DFT (r2SCAN) run on BaSrCl2F2 (P4mm) finished: volume of the unit cell = 129.7 Å³, number of atoms in the cell = 6, volume per atom = 21.62 Å³
DFT (r2SCAN) run on Ag2ZnIn2Se4S (Cm, #8) finished: cell volume V (Z = 2) = 523.5 Å³
MACE-MPA-0 (machine-learned potential) run on Zr3C (C2/m, #12) finished: cell volume = 151.8 Å³, number of formula units Z = 2
DFT (r2SCAN) run on BaSrCa2Bi2O (I4mm) finished: conventional cell volume (Z = 2) = 424.7 Å³
DFT (r2SCAN) run on BaTiSe3 (C2221) finished: unit cell volume = 527.6 Å³, number of formula units Z = 4
DFT-PBE run on NaLaZr2O6 (Cmmm) finished: volume of the unit cell (20 atoms) = 277.1 Å³, volume per atom = 13.86 Å³
hybrid DFT (HSE06) run on ε-Fe2N-type divanadium carbide finished: unit cell volume = 94.99 Å³, number of atoms in the cell = 9, volume per atom = 10.55 Å³
DFT (r2SCAN) run on HfAl2 (P6/mmm, #191) finished: cell volume = 52.26 Å³, number of atoms in the cell = 3